PET-OMAD-S (machine-learned potential) gives CsKAuBi (Ama2) a cell volume V of 615.0 Å³ and a number of atoms in the cell of 16. r2SCAN predicts that La2ZnCdSi2 (C2) has a cell volume V of 285.6 Å³ and a number of atoms in the cell of 12. LDA predicts that Y₃As₂ (R-3m) has a cell volume V (hexagonal axes, 15 atoms) of 393.2 Å³. Stillinger-Weber (force field) gives Cd₃Zn₃S₅Se (Cm) a cell volume V of 546.7 Å³ and a number of formula units Z of 2. r2SCAN gives CoNiCuIn (F-43m) (remark: doubtful) a cell volume V of 215.2 Å³, a number of atoms in the cell of 16 and a volume per atom of 13.45 Å³. HSE06 predicts that cubic CdO₂ has a cell volume V (Z = 4) of 150.4 Å³. r2SCAN gives CaLaZn (I4mm) a cell volume V of 184.6 Å³ and a number of atoms in the cell of 6. r2SCAN predicts that HgCd₆S₇ (R3m) has a cell volume V (hexagonal axes, Z = 3) of 1074 Å³. PBEsol gives Ba₂CaMgZn₂Se₆ (C2/m) a cell volume V of 610.4 Å³ and a number of atoms in the cell of 24. WC gives Mg₅Cd₃S₈ (P222) a cell volume V of 377.2 Å³ and a number of formula units Z of 1. rVV10 predicts that ZrTiTe₆ (Pm) has a cell volume V of 236.0 Å³ and a number of formula units Z of 1. WC gives ordered Sn₀.₂Si₀.₃Ge₀.₅ (I-4m2) a cell volume V (20 atoms) of 489.7 Å³. LAK gives hcp Pd (P6₃/mmc) a cell volume V (2 atoms) of 32.86 Å³ and a volume per atom of 16.43 Å³. revPBE gives L10 NiCu a cell volume V (2 atoms) of 23.20 Å³. r2SCAN predicts that La2O2(CN2) (C2/m) has a cell volume V (14 atoms) of 211.5 Å³. r2SCAN+D3(BJ) predicts that Hf₄Se₇Te (P3m1) has a cell volume V of 310.5 Å³ and a number of formula units Z of 1. r2SCAN gives TiPtGa (Cm) a cell volume V of 203.9 Å³, a number of formula units Z of 4 and a volume per atom of 16.99 Å³. PBE+D3(BJ) predicts that In₂PN (P-4m2) has a cell volume V of 81.29 Å³, a number of atoms in the cell of 4 and a volume per atom of 20.32 Å³. rev-vdW-DF2 gives Mo3VS2Se6 (Pm) a cell volume V (12 atoms) of 235.1 Å³ and a volume per atom of 19.59 Å³. PBEsol gives Pd₂Au₈InSn (P-1) a cell volume V (12 atoms) of 206.5 Å³. r2SCAN gives Cu6Zn6Sn (Immm) a cell volume V of 358.8 Å³, a number of formula units Z of 2 and a volume per atom of 13.80 Å³. r2SCAN predicts that SrNi₄O₈ (R-3m) has a cell volume V (hexagonal axes, Z = 3) of 496.1 Å³. PBE gives fluorite-type PtIn₂ a cell volume V of 267.1 Å³, a number of formula units Z of 4 and a volume per atom of 22.26 Å³. SevenNet-l3i5 (machine-learned potential) gives ordered NaTaSe₁.₅S₀.₅ (P3m1) a cell volume V (8 atoms) of 161.9 Å³ and a volume per atom of 20.24 Å³. B3LYP predicts that C15 NbCo2 (Fd-3m) has a cell volume V (24 atoms) of 336.5 Å³ and a volume per atom of 14.02 Å³. PET-OMAD-S (machine-learned potential) predicts that hexagonal TaSi₂ has a cell volume V (Z = 3) of 128.8 Å³ and a volume per atom of 14.31 Å³. r2SCAN gives Hf₆Ga₂Al (P-62m) a cell volume V of 179.9 Å³, a number of formula units Z of 1 and a volume per atom of 19.99 Å³. r2SCAN+D3(BJ) predicts that C₄H₉PO₄Te (Pc) has a cell volume V (Z = 2) of 446.7 Å³. PBEsol predicts that CaYCuAg (F-43m) has a cell volume V (Z = 4) of 349.6 Å³. GFN1-xTB (tight binding) gives hcp Rh (P63/mmc) a cell volume V (2 atoms) of 28.80 Å³. r2SCAN predicts that Lu₂AgRuO₆ (Pnnm) has a cell volume V of 261.4 Å³ and a number of atoms in the cell of 20. PET-OMAD-S (machine-learned potential) gives Cu₂MgSnS₂Se₂ (C2) a cell volume V of 349.1 Å³, a number of formula units Z of 2 and a volume per atom of 21.82 Å³.